| compound | space group | method | ΔE(VB1–VB2) [eV] |
|---|---|---|---|
| C5H5N3O | P21/c | r²SCAN+rVV10 | 0.00 |
| C22H8F8 | P-1 | r²SCAN+rVV10 | 0.31 |
| BaCN2 | P3121 | r²SCAN | 0.07 |
| TlZrS2Cl | P21/m | r²SCAN+rVV10 | 0.41 |
| BiRa2RbO5 | Immm | r²SCAN | 0.06 |
| AgK2CsS2 | Pnnm | r²SCAN+rVV10 | 0.00 |
| C16H12N2O3 | P-1 | r²SCAN+rVV10 | 0.05 |
| La2O2(CO3) | Cmcm | r²SCAN | 0.00 |
| C10H8B2N4F4 | C2/m | r²SCAN+rVV10 | 0.48 |
| Zn2AgF5 | Cmcm | r²SCAN | 0.00 |
| CdCaSrAsP | Cmc21 | r²SCAN+rVV10 | 0.00 |
| YTiTaO6 | P-31c | r²SCAN | 0.00 |
| PdGeTeS2 | C2/m | r²SCAN+rVV10 | 0.16 |
| BaS | P63/mmc | r²SCAN+rVV10 | 0.70 |
| NbGaBa2O6 | R-3m | r²SCAN | 0.07 |
| BiMg3Sb | P21/m | r²SCAN+rVV10 | 0.29 |
| Ti3Bi2La2O12 | Fmm2 | r²SCAN | 0.00 |
| KGaCr2O8 | C2/m | r²SCAN | 0.17 |
| W4Sr7O19 | C2/m | r²SCAN | 0.00 |
| La3TlK4S8 | R-3m | r²SCAN+rVV10 | 0.00 |
| C16H13Br2ClN2O3 | P21 | r²SCAN+rVV10 | 0.00 |
| LiCs2P | Cmcm | r²SCAN+rVV10 | 0.04 |
| OsCaBa2N4 | Pmmn | r²SCAN | 0.00 |
| CuYO3 | Pbcm | r²SCAN | 0.03 |
| C23H29O4P | P1 | r²SCAN+rVV10 | 0.02 |
| Ba2HoInS5 | Cmc21 | r²SCAN+rVV10 | 0.00 |
| CdS | Pm-3n | r²SCAN+rVV10 | 0.00 |
| Ba3SrMg4F16 | Cm | r²SCAN | 0.04 |
| C12H16Br2O2 | P-1 | r²SCAN+rVV10 | 0.01 |
| C16H10CdCl2N10S2 | P-1 | r²SCAN+rVV10 | 0.16 |
| C7H2BrF4NO | P-1 | r²SCAN+rVV10 | 0.00 |
| Sn2K2CsBr7 | Imm2 | r²SCAN+rVV10 | 0.44 |